r²SCAN+rVV10 gives bismuth tellurochloride (P6$_{3}$mc) (at 600 K) a phonon frequency at 50% of cumulative κ$_{lat}$ (grain size 100 nm) of 34 cm⁻¹ and a phonon frequency at 90% of cumulative κ$_{lat}$ (grain size 100 nm) of 70 cm⁻¹.
r²SCAN+rVV10 predicts that Rb$_{2}$YBiSe$_{4}$ (P2/m) (at 300 K) has a phonon frequency at 50% of cumulative κ$_{lat}$ (grain size 100 nm) of 48 cm⁻¹ and a phonon frequency at 90% of cumulative κ$_{lat}$ (grain size 100 nm) of 115 cm⁻¹.
r²SCAN+U predicts that SrVMoO$_{6}$ (P1) (at 600 K) has a phonon frequency at 50% of cumulative κ$_{lat}$ (grain size 100 nm) of 63 cm⁻¹ and a phonon frequency at 90% of cumulative κ$_{lat}$ (grain size 100 nm) of 256 cm⁻¹.
r²SCAN+U predicts that NiMgCaF6 (P-31c) (T/K = 300) has a phonon frequency at 50% of cumulative κ$_{lat}$ (grain size 100 nm) of 90 cm⁻¹ and a phonon frequency at 90% of cumulative κ$_{lat}$ (grain size 100 nm) of 240 cm⁻¹.